Calculated properties

r²SCAN shifted to the HSE06 gap gives SrDyIO6 (P-31c, trigonal) a refractive index in the long-wavelength limit of 1.78, an optical permittivity ε_opt of 3.16, an optical constant n at 589 nm of 1.80, a long-wavelength birefringence of 0.072, a birefringence (λ = 589 nm) of 0.076 and an Abbe coefficient of 46.